Simulation summary

amorphous Hf0.89Al0.11O1.8N0.09; r2SCAN+rVV10 (remark: a learned potential made the glass; this method failed its lab check; its conductivities tend to be low); κ at 300 K in the Allen-Feldman model: 0.842 W/(m K); thermal diffusivity coefficient at 300 K: 0.333 mm²/s
tetragonal Np(IO3)4 (P42/n); r2SCAN+rVV10; number of 2p electrons per oxygen atom in filled states: 4.8; normalized first moment of the occupied O 2p projected density of states about the VBM: -3.26 eV
NiPt3B2 (Pm); r²SCAN; average interband ε₂ between 800 and 2500 nm: 19
cubic Li23Mg6V3N16 (lithium magnesium vanadium nitride) (I-43m), (111) surface plane; r²SCAN; surface formation energy: 0.66 J/m^2
YRuSi (Pnma), (001) surface, ending in Y over Si; r²SCAN; surface formation energy: 1.67 J/m^2
hexagonal ThPtGa intermetallic (P-62m); r²SCAN; DOS at the Fermi level (SOC included): 0.32 per eV per atom
HfZrZn17 (R3m); r²SCAN; interband part of Im ε(ω) at a photon energy of 3 eV: 29; interband part of Im ε(ω) at a photon energy of 5 eV: 6.6
HfTeSe4 (P2/m); HSE; calculated VBM–CBM gap: 1.22 eV
tetragonal Ba2Br3Cl (P-4m2); r2SCAN+rVV10; distance to the convex hull: 49 meV per atom; E_coh: 4.35 eV per atom; crystallographic density D_x: 4.20 g/cm³
hexagonal Hf3RhCo2Al3 intermetallic (P-62m); r²SCAN; volume: 15.7 A^3/atom
rhombohedral CdGa4As4S (R3m); r²SCAN; in-plane (ab) hole effective mass: 0.37 m0; hole effective mass along c: 7.0 m0
rhombohedral MgAg5 intermetallic (R32); r²SCAN; formation energy from the elements: -0.08 eV per atom
monoclinic silicon dibromide dichloride (C2/c); r2SCAN+rVV10 shifted to the HSE06 gap; direct absorption onset at α = 1 μm⁻¹: 6.11 eV; calculated absorption onset energy minus bandgap: 0.32 eV; direct absorption onset at α = 10 μm⁻¹: 6.42 eV; coefficient of direct absorption for 589 nm light: 0.00 per μm; η_max of an ideal 0.5 μm thick solar cell (direct transitions only): 0.0 %
hexagonal tungsten mononitride (P63mc), started as wurtzite; LAK; mean density of states in a window of roughly ±0.2 eV centred on E_F: 0.653 states/eV per atom; Fermi-surface average of v_F: 4.113 10⁵ m/s
trigonal RbNaZrCl6 (rubidium sodium zirconium chloride) (P-31c); r2SCAN+rVV10; distance to the convex hull: 34 meV per atom; E_coh: 3.99 eV per atom; crystallographic density D_x: 2.45 g/cm³
La2CoSiGe (Cm), -0.8% uniaxial strain along [100]; r²SCAN; a-axis lattice constant: 11.07 Å; b-axis length: 4.198 Å; c: 10.97 Å; crystallographic density D_x: 6.406 g/cm³; avg. NN distance r_NN: 2.626 Å; minimum first-shell coordination distance d_min of Ge: 2.467 Å
monoclinic HgAu2SnSe3S (Cm); HSE; calculated smallest valence-to-conduction band separation at the same k-point: 1.04 eV
Sr2MgPd3Ge4 (P-4m2); r²SCAN; hyperbolic bandwidth: 0.00 eV; average interband ε₂ between 800 and 2500 nm: 30
triclinic Ca2C4N4Se3S (P1); GGA-PBEsol; Debye temperature (elastic): 294.9 K
monoclinic dibarium trisilicate(100) surface (P21/c), top layer O, then Ba, from the bulk band edges; r²SCAN; surface ionisation energy: 6.39 eV
hexagonal YPt2Sn intermetallic (P63/mmc); r²SCAN; superconducting Tc (mu* = 0.10): 0.11 K; superconducting Tc (mu* = 0.16): 0.00 K
tetragonal CsAgCdTe2 (cesium silver cadmium telluride) (I-4m2); GGA-PBEsol; compression modulus: 24 GPa
monoclinic Ti8C3N4 (C2/m); r²SCAN (remark: metallic, and in good metals electrons carry most of the heat); electronic thermal conductivity from the Wiedemann–Franz law at 300 K: 33 W/(m K); B/G: 1.41; longitudinal acoustic velocity: 9.91 km/s; sound velocity v_T (shear mode): 5.99 km/s; v_m: 6.62 km/s; T_D: 904 K; lower limit of lattice thermal conductivity: 2.6 W/(m K)
tetragonal ZrPt5P (zirconium platinum phosphide) (P4/mmm); r²SCAN; real part of the relative permittivity at 633 nm: 11; imaginary part of the dielectric function at 633 nm: 29